Calculated properties

Within PET-OMat-S (machine-learned potential), Sn4CGe3 (P3m1) is found to have a conventional cell volume of 211.5 Å³ and a number of atoms in the cell of 8. MgSn2F6 (Pa-3) was studied in r²SCAN, where its cell volume V (Z = 4) equals 646.6 Å³. HgZnSeTe (R3m) was studied in PET-OMAD-S+D3(BJ) (machine-learned potential), where its unit cell volume (hexagonal axes) equals 327.6 Å³ and its number of formula units Z equals 3. Au2Ni3B2 (C2/m) was studied in PET-OMat-S (machine-learned potential), where its volume of the conventional unit cell equals 156.9 Å³ and its number of atoms in the cell equals 14.